compound; space group; system; functional; remark; result
SnZnS2; -; sheet, two layers, turned 180°, S over S; rVV10; doubtful; vacuum work function 3.41 eV
MoPt₃Se₇Te; P3m1, trigonal; at a pressure of 1 GPa; r²SCAN+rVV10; -; "unit-cell edge length a 3.692 angstrom; c-axis length 21.82 angstrom; calculated density 8.778 g/cm3; average nearest-neighbor distance 2.541 angstrom; average of the 6 shortest interatomic distances from the Mo site 2.597 angstrom"
Cu₂MgO₄; I4₁/a, tetragonal; neutral O vacancy, O-rich; r2SCAN; -; "unrelaxed E_form 2.60 eV; change in total magnetic moment 0.0 μB"
In₃TiZr₁₂; P4/mmm, tetragonal; -; r2SCAN; -; "spectral reflectance R(λ) at 450 nm 55 %; spectral reflectance R(λ) at 550 nm 57 %; spectral reflectance R(λ) at 633 nm 59 %; spectral reflectance R(λ) at 650 nm 60 %"